| crystal | symmetry | theory | energy of mixing ΔE_mix (reference states: HgSe and CdSe, both in space group F-43m) [meV/atom] |
|---|---|---|---|
| CdHgSe2 | P-4m2 | Stillinger-Weber (force field) | 0.091 |